Simulation summary

Compound, Space group, Case, Functional, Remark, Defect formation energy [eV]
Co₃Rh, No. 194, "neutral carbon interstitial, Co-rich environment, 24 atoms per supercell", r2SCAN+rVV10, -, 1.05
Ta2Ge, I4/mcm, "neutral Ge vacancy, 24-atom cell, Ta-rich", r²SCAN, -, 1.27
V₂FeAgO₇, No. 2, "neutral oxygen vacancy, O-rich regime", r2SCAN+U, -, 2.94
BiSn₃Mg₄Sr₂, No. 115, "neutral magnesium-on-tin antisite (5-fold site), relative to the pure elements, supercell of 30 atoms", r²SCAN, -, 2.46
Pt₉ZrMg₂, No. 123, "neutral magnesium vacancy, relative to the pure elements, supercell of 24 atoms", OFR2, doubtful: it includes the strain energy of another functional's geometry, 3.44
ordered Si₀.₅Ge₀.₂₅Sn₀.₂₅, No. 156, "neutral tin vacancy (next to 4 Si), relative to the pure elements, supercell of 36 atoms", OFR2, doubtful: it includes the strain energy of another functional's geometry, 2.85
Cs4CaF5, I4/m, "neutral Cs vacancy, 30-atom cell, from the pure elements", GGA-PBEsol, -, 0.27
Ag3AsS4, I-42m, "neutral S vacancy, S-rich", r²SCAN, -, 0.65
ZnS, No. 156, "neutral sulfur vacancy, 1a position, fractional coordinates 0, 0, 0.34, sulfur-rich environment", r²SCAN, -, 4.02
Mg5In2Ga, C2/m, "neutral Ga vacancy, 32-atom cell, from the pure elements", DFT-LDA, doubtful: it includes the strain energy of another functional's geometry, 1.24
Sn₃WS₅Se₃, No. 8, "neutral selenium vacancy (site 2 of 3), relative to the pure elements, supercell of 24 atoms", GGA-PBEsol, -, -0.37
InNi₂Sc₂, No. 127, "neutral nickel vacancy, Ni-rich regime", r²SCAN, -, 0.74
Sn₂CuCo, No. 187, "neutral tin vacancy (next to 6 Co), relative to the pure elements, supercell of 32 atoms", r2SCAN-L, doubtful: it includes the strain energy of another functional's geometry, 2.86
VMg₂O₄, No. 141, "neutral magnesium vacancy, Mg-rich regime", r2SCAN+U, -, 4.00
RhCu5, Cmmm, "neutral Rh vacancy, 36-atom cell, Cu-rich", PET-OMat-S (machine-learned potential), -, 1.08
Ga₄AuPt₃Ba₂, No. 115, "neutral platinum vacancy (4-fold site), relative to the pure elements, supercell of 30 atoms", GGA-PBEsol, -, 1.33
Al₆Zn₂Ni, No. 157, "neutral nickel-on-aluminum antisite (4-fold site), relative to the pure elements, supercell of 27 atoms", r2SCAN+rVV10, -, -0.22
YCaSeS, No. 160, "neutral selenium vacancy, relative to the pure elements, supercell of 28 atoms", HSE, doubtful: it includes the strain energy of another functional's geometry, 4.54
GaAlNP, P3m1, "neutral P-on-N antisite, 36-atom cell, from the pure elements", GGA-PBEsol, -, 0.10
Ag₃RbSe₂, No. 164, "neutral native silver interstitial, relative to the pure elements, supercell of 36 atoms", PET-OMat-S (machine-learned potential), -, 0.71
Ca2CdI6, P-31m, "neutral Ca vacancy, 27-atom cell, from the pure elements", rVV10, -, 6.34
PbSb2O6-type SrSb2O6, P-31m, "neutral O vacancy, O-rich", r²SCAN, -, 4.05
HfCo2NiSi5, P3m1, "neutral N interstitial, 36-atom cell, from the pure elements", r²SCAN, -, -1.26
Pd₂Co₇Fe₃, No. 47, "neutral hydrogen interstitial, relative to the pure elements, supercell of 36 atoms", MACE-MPA-0 (machine-learned potential), -, -0.07
Al₂CuPt₂Ru, No. 115, "neutral ruthenium vacancy, relative to the pure elements, supercell of 24 atoms", r2SCAN+SOC, doubtful: it includes the strain energy of another functional's geometry, 0.29
CoZn₂TeO₆, No. 15, "neutral oxygen vacancy, O-rich regime", r2SCAN+U, -, 2.99
Al₉MoNbTa, No. 8, "neutral aluminum vacancy (next to 8 Al, 1 Mo and 3 Nb), relative to the pure elements, supercell of 36 atoms", GGA-PBEsol, -, 1.82
B₄P₃As, No. 156, "neutral phosphorus-on-boron antisite (site 1 of 4), relative to the pure elements, supercell of 32 atoms", PET-OMat-S (machine-learned potential), -, 2.59
Ag₅Pt₄, No. 139, "neutral platinum vacancy, Ag-rich environment, 27 atoms per supercell", PET-MAD-S 1.6 (machine-learned potential), -, 0.96
Mo₂WO₈, -, "neutral oxygen vacancy (2-fold site) in a sheet, relative to the pure elements, supercell of 33 atoms", r²SCAN, -, 4.74
SrCuAs2O7, P21/c, "neutral Sr vacancy, Sr-rich", r²SCAN, -, 10.91
inverse spinel SnZn₂O₄, No. 91, "neutral tin vacancy, Sn-rich regime", r²SCAN, -, 9.55